Computed values

CaCe2P3 in P-3m1
functional: r²SCAN
unit cell volume (6 atoms): 151.4 Å³